{"compound": "Ba1 Co1 O7 P2", "space_group": "P-1", "method": "PBE+U", "volume of the unit cell (22 atoms) [Å³]": 301.4, "volume per atom [Å³]": 13.70}
{"compound": "Co3 Fe3 Ni1", "space_group": "Fmm2", "method": "EAM (force field)", "volume of the unit cell (Z = 4) [Å³]": 317.8}